compound & space group & case & functional & result \\
\hline
Mo4Al2Nb3 & P-3m1 & -3% uniaxial strain along [1-100] & DFT-PBEsol & average volume per atom 15.9 Å³ per atom \\
Al6ZnAg12 & R-3 & - & DFT-r2SCAN & electric field gradient Vzz at Zn -0.88 ×10²¹ V/m²; zinc electric field gradient (EFG) asymmetry parameter 0.00; Zn quadrupolar coupling constant CQ (absolute value) 2.60 MHz; highest nuclear quadrupole resonance frequency of zinc 0.779 MHz; electric field gradient Vzz at Al -0.31 ×10²¹ V/m²; aluminum electric field gradient (EFG) asymmetry parameter 0.92 \\